- ilmenite-type ZnSiO3 (R-3): r2SCAN heat capacity at constant volume (50 K) 7.5 J/(mol K), heat capacity at constant volume (100 K) 25.5 J/(mol K), heat capacity at constant volume (200 K) 59.0 J/(mol K), heat capacity at constant volume (298 K) 82.5 J/(mol K), heat capacity at constant volume (600 K) 110.5 J/(mol K), heat capacity at constant volume (1000 K) 119.5 J/(mol K); vs measured: ZnSiO3 (monoclinic, C2/c): heat capacity 84.8 J/(mol K) (298 K)
- lanthanum magnesium rhodium germanide (La2MgRh4Ge3) (P-4m2): r2SCAN E above hull 2 meV per atom, E_coh per atom 5.19 eV/atom, D(EF) 0.68 per eV per atom, bare electronic specific heat coefficient γ 15.9 mJ/(mol K²), D_calc 8.21 g cm⁻³
- SrAu3Sn intermetallic (I4mm): r2SCAN E above hull 36 meV per atom, E_coh per atom 3.60 eV/atom, D(EF) 0.43 per eV per atom, bare electronic specific heat coefficient γ 5.10 mJ/(mol K²), D_calc 10.83 g cm⁻³, heat of formation with spin-orbit effects included -0.532 eV/atom
- calcium zinc arsenide (CaZn2As2) (P-3m1): r2SCAN heat capacity at constant volume (50 K) 39.5 J/(mol K), heat capacity at constant volume (100 K) 85.0 J/(mol K), heat capacity at constant volume (200 K) 112.0 J/(mol K), heat capacity at constant volume (298 K) 119.0 J/(mol K), heat capacity at constant volume (600 K) 123.0 J/(mol K), heat capacity at constant volume (1000 K) 124.0 J/(mol K)
- FeMn4Ni4 (I4/mmm): PBEsol+DMFT (remark: not the ground state) electronic specific-heat coefficient γ 61.128 mJ/(mol K²)
- Y2Ge (R-3): PET-OMat, harmonic, at constant volume, on a structure that the potential relaxed and DFT didn't MLIP harmonic CV(298 K) 72.3 J/(mol K)
- Ta5V5Ga6 intermetallic (Pm): r2SCAN E above hull 15 meV per atom, E_coh per atom 5.32 eV/atom, D(EF) 0.70 per eV per atom, bare electronic specific heat coefficient γ 26.2 mJ/(mol K²), D_calc 10.78 g cm⁻³, heat of formation with spin-orbit effects included -0.314 eV/atom
- amorphous Fe69P5Si16Ta10 alloy: r2SCAN (remark: a learned potential made the glass) phonon entropy at 300 K 3.42 k_B per atom, zero-point vibrational energy (ZPVE) 39.9 meV per atom
- Zr4PtGa3 intermetallic (Pmm2): r2SCAN E above hull 47 meV per atom, E_coh per atom 5.42 eV/atom, D(EF) 0.60 per eV per atom, bare electronic specific heat coefficient γ 11.20 mJ/(mol K²), D_calc 8.26 g cm⁻³, heat of formation with spin-orbit effects included -0.801 eV/atom
- MgCdSi2P4 (I-4): r2SCAN linear CTE α_avg (300 K) 4.040 ppm/K, Gruneisen gamma at 300 K 0.598, Cp at 300 K 167.92 J/(mol K), S_298.15 191.68 J/(mol K)
- titanium tantalum carbide (Ti4TaC5) (I4/m): r2SCAN heat capacity at constant volume (50 K) 11 J/(mol K), heat capacity at constant volume (100 K) 49 J/(mol K), heat capacity at constant volume (200 K) 124 J/(mol K), heat capacity at constant volume (298 K) 173 J/(mol K), heat capacity at constant volume (600 K) 225 J/(mol K), heat capacity at constant volume (1000 K) 240 J/(mol K)
- Ba4In3 intermetallic (R-3): r2SCAN E above hull 66 meV per atom, E_coh per atom 2.65 eV/atom, D(EF) 0.90 per eV per atom, bare electronic specific heat coefficient γ 14.77 mJ/(mol K²), D_calc 5.24 g cm⁻³